compound	space group	case	theory	remark	result	experiment
Al2 Ir1 Nb1	P4/mmm	-	DFT-PBEsol	-	lowest zone-center optical phonon frequency (negative if imaginary) 129.9 1/cm; directionally averaged linear coefficient of thermal expansion (CTE) at 300 K 7.587 10⁻⁶/K; heat-capacity-weighted average of the mode Grüneisen parameters at 300 K 1.697; isobaric heat capacity C_p at T = 300 K 90.80 J/(mol K); 298.15 K entropy 105.92 J/(mol K)	-
As1 Ge1 Nb1	P4/nmm	-	PBEsol+DMFT	-	Sommerfeld parameter γ 2.412 mJ/(mol K²)	-
TaW3Ru2	Cmmm	-	PBEsol+DMFT	-	Sommerfeld parameter γ 16.212 mJ/(mol K²)	-
Cu5 Pd1	Amm2	-	DFT-r2SCAN	-	energy above hull (E_hull) 37 meV per atom; cohesive energy 3.96 eV per atom; density of states at the Fermi level 0.31 per eV per atom; unrenormalised electronic heat capacity coefficient 4.32 mJ/(mol K²); crystallographic density D_x 9.67 g/cm^3	-
C1 F2 Sc2	P-3m1	-	r2SCAN+rVV10	-	Cv (T = 50 K) 7.5 J/(mol K); Cv (T = 100 K) 36.0 J/(mol K); Cv (T = 200 K) 80.0 J/(mol K); Cv (T = 298 K) 100.0 J/(mol K); Cv (T = 600 K) 117.5 J/(mol K); Cv (T = 1000 K) 122.0 J/(mol K)	-
Mn1 Na3 Sc2 Se6	C2/m	-	DFT-r2SCAN	-	energy above hull (E_hull) 23 meV per atom; cohesive energy 4.01 eV per atom; density of states at the Fermi level 0.19 per eV per atom; unrenormalised electronic heat capacity coefficient 5.4 mJ/(mol K²); crystallographic density D_x 4.23 g/cm^3	-
a-Hf–Si–O (16.7 at.% Hf, 16.7 at.% Si and 66.7 at.% O)	-	-	r2SCAN+rVV10	a learned potential made the glass	phonon entropy at 300 K 2.12 k_B per atom; phonon zero-point energy 85.8 meV per atom	-
Co1 Se2	-	slab cut parallel to the (001) plane, about 10 Å thick, with S for the outermost Se	PBEsol+DMFT	-	Sommerfeld parameter γ 9.447 mJ/(mol K²)	-
amorphous Zr50Ti30Bi20 oxide	-	-	r2SCAN+rVV10	a learned potential made the glass	phonon entropy at 300 K 2.41 k_B per atom; phonon zero-point energy 66.7 meV per atom	-
Cr3 Ge3 Nb1 Ti2	Amm2	double counting: fixed, bands: r2scan, kelvin: 600	r2SCAN+DMFT at 600 K with a fixed double counting	-	magnetic-ion contribution to the states at the poorer edge of the DMFT gap (0 if there is no gap or a wide band sets it) 0.00 %; electronic heat capacity coefficient by DMFT 81.9 mJ/(mol K²)	-
CoMn3O8	R-3m	-	r2SCAN+U+rVV10	-	phonon contribution to the entropy (T = 50 K) 7 J/(mol K); phonon contribution to the entropy (T = 100 K) 28 J/(mol K); phonon contribution to the entropy (T = 200 K) 90 J/(mol K); phonon contribution to the entropy (T = 298 K) 158 J/(mol K); phonon contribution to the entropy (T = 600 K) 328 J/(mol K); phonon contribution to the entropy (T = 1000 K) 470 J/(mol K)	-
Au5 Ca4 Sn3	Cm	-	DFT-r2SCAN	-	energy above hull (E_hull) 9 meV per atom; cohesive energy 3.72 eV per atom; density of states at the Fermi level 0.36 per eV per atom; unrenormalised electronic heat capacity coefficient 10.1 mJ/(mol K²); crystallographic density D_x 8.76 g/cm^3; energy of formation including the spin-orbit interaction -0.793 eV per atom	-
RuAl	P4/mmm	-	PBEsol+DMFT	-	Sommerfeld parameter γ 4.586 mJ/(mol K²)	-
Lu1 Mg1 N1 O1	P4/mmm	-	DFT-r2SCAN	-	298.15 K entropy 87.76 J/(mol K)	-
Ni7 Yb2	R-3m	-	DFT-r2SCAN	-	energy above hull (E_hull) 0.0 meV per atom; cohesive energy 4.32 eV per atom; density of states at the Fermi level 1.67 per eV per atom; unrenormalised electronic heat capacity coefficient 35.37 mJ/(mol K²); crystallographic density D_x 10.26 g/cm^3; energy of formation including the spin-orbit interaction -0.276 eV per atom	-
RhSn	P213	-	DFT-r2SCAN	-	phonon contribution to the entropy (T = 50 K) 7.4 J/(mol K); phonon contribution to the entropy (T = 100 K) 26.0 J/(mol K); phonon contribution to the entropy (T = 200 K) 54.6 J/(mol K); phonon contribution to the entropy (T = 298 K) 73.4 J/(mol K); phonon contribution to the entropy (T = 600 K) 107.6 J/(mol K); phonon contribution to the entropy (T = 1000 K) 132.8 J/(mol K)	-
As1 Cu2 O4	I41/amd	-	r2SCAN+U	-	energy above hull (E_hull) 59 meV per atom; density of states at the Fermi level 0.40 per eV per atom; unrenormalised electronic heat capacity coefficient 6.58 mJ/(mol K²); crystallographic density D_x 5.68 g/cm^3	-
Bi1 Mg5 Pd6	Cmmm	-	DFT-r2SCAN	-	energy above hull (E_hull) 29 meV per atom; cohesive energy 3.57 eV per atom; density of states at the Fermi level 0.35 per eV per atom; unrenormalised electronic heat capacity coefficient 10.0 mJ/(mol K²); crystallographic density D_x 8.08 g/cm^3; energy of formation including the spin-orbit interaction -0.599 eV per atom	-
La2CuIn3	Pmm2	-	DFT-r2SCAN	-	energy above hull (E_hull) 28 meV per atom; cohesive energy 3.71 eV per atom; density of states at the Fermi level 0.59 per eV per atom; unrenormalised electronic heat capacity coefficient 8.40 mJ/(mol K²); crystallographic density D_x 7.09 g/cm^3	-
TaMoAsSb	Imm2	-	PBEsol+DMFT	-	Sommerfeld parameter γ 3.944 mJ/(mol K²)	-
Ni8Rh6Pt	P-1	-	DFT-r2SCAN	-	energy above hull (E_hull) 29 meV per atom; cohesive energy 5.03 eV per atom; density of states at the Fermi level 1.01 per eV per atom; unrenormalised electronic heat capacity coefficient 35.7 mJ/(mol K²); crystallographic density D_x 11.41 g/cm^3; energy of formation including the spin-orbit interaction 0.004 eV per atom	-
Eu3Os2O10	C2/m	-	DFT-r2SCAN	-	energy above hull (E_hull) 12 meV per atom; cohesive energy 5.62 eV per atom; density of states at the Fermi level 0.76 per eV per atom; unrenormalised electronic heat capacity coefficient 27.0 mJ/(mol K²); crystallographic density D_x 8.83 g/cm^3; energy of formation including the spin-orbit interaction -2.219 eV per atom	-
In2 La6 Sb1	P-62m	-	DFT-r2SCAN	-	energy above hull (E_hull) 30 meV per atom; cohesive energy 4.10 eV per atom; density of states at the Fermi level 0.82 per eV per atom; unrenormalised electronic heat capacity coefficient 17.37 mJ/(mol K²); crystallographic density D_x 6.27 g/cm^3; energy of formation including the spin-orbit interaction -0.665 eV per atom	-
Au1 Ir2 Y3	P4/mmm	-	DFT-r2SCAN	-	energy above hull (E_hull) 4 meV per atom; cohesive energy 5.90 eV per atom; density of states at the Fermi level 0.42 per eV per atom; unrenormalised electronic heat capacity coefficient 5.88 mJ/(mol K²); crystallographic density D_x 11.19 g/cm^3; energy of formation including the spin-orbit interaction -0.883 eV per atom	-
Ge7 Sc3	Cmmm	-	r2SCAN, harmonic, at constant volume	-	isochoric heat capacity at 298 K from r2SCAN harmonic lattice dynamics 237 J/(mol K)	-
Au3 Co4 Cu1 Ni2 Pt6	P1	-	PBEsol+DMFT	-	Sommerfeld parameter γ 313.4 mJ/(mol K²)	-
LaTa2N4	Cmcm	-	DFT-r2SCAN	-	energy above hull (E_hull) 4 meV per atom; cohesive energy 7.04 eV per atom; density of states at the Fermi level 0.18 per eV per atom; unrenormalised electronic heat capacity coefficient 3.08 mJ/(mol K²); crystallographic density D_x 10.62 g/cm^3; energy of formation including the spin-orbit interaction -1.466 eV per atom	-
Fe7 Hf2	C2/m	-	PBEsol+DMFT	-	Sommerfeld parameter γ 156.60 mJ/(mol K²)	-
C1 Ga1 Zr2	R-3m	-	DFT-r2SCAN	-	energy above hull (E_hull) 49 meV per atom; cohesive energy 6.28 eV per atom; density of states at the Fermi level 0.31 per eV per atom; unrenormalised electronic heat capacity coefficient 2.88 mJ/(mol K²); crystallographic density D_x 6.51 g/cm^3	-
IrPdZnGa	F-43m	-	PBEsol+DMFT	-	Sommerfeld parameter γ 3.696 mJ/(mol K²)	-
tetragonal chalcocite (Cu2S)	-	element: Cu	harmonic phonons in HSE06 (as a correction to r2SCAN's)	-	high-to-low edge ratio of the lowest-lying vibrational band gap with the HSE06 hybrid functional (1 for a gapless spectrum) 1.2; vibrational zero-point energy (ZPE) with the HSE06 hybrid functional 29.5 meV per atom; lattice vibrational entropy at 298 K from HSE06 harmonic phonons 112.5 J/(mol K); harmonic vibrational specific heat C_v at T = 298 K calculated with HSE06 70.2 J/(mol K); average vibrational frequency of Cu (HSE06) 108 1/cm; average Cu force constant calculated with the HSE06 hybrid functional 57 N/m	Cu2S (orthorhombic): standard entropy = 120.9 J/(mol K) (298 K); Cu2S (α): heat capacity = 76.1 J/(mol K) (298 K)
TiVPd2Si4	P4/mmm	-	PBEsol+DMFT	-	Sommerfeld parameter γ 15.088 mJ/(mol K²)	-